| Formula | Symmetry | Case | Theory | Remark | Result |
|---|---|---|---|---|---|
| CH₁₀AlFN₂O₆P₂ | Cmcm | O vacancy defect (Vac_O), site 16h at 0.08 0.16 0.57, in equilibrium with the phases into which the crystal would decompose | r2SCAN+rVV10 with HSE06 band edges | further charges may be stable | formation energy with Fermi level at valence band top (charge +2) -2.43 eV; formation energy with Fermi level at valence band top (charge +1) -0.76 eV; formation energy with Fermi level at valence band top (charge 0) 2.00 eV |
| δ-SrSiO₃ | - | Er atom occupying a Sr lattice site (Er_Sr), site 2i at 0.08 0.41 0.34, in the growth that favours it most | r2SCAN with HSE06 band edges | - | formation energy with Fermi level at valence band top (charge +1) -4.19 eV; formation energy with Fermi level at valence band top (charge 0) 1.90 eV; formation energy with Fermi level at valence band top (charge -1) 8.20 eV |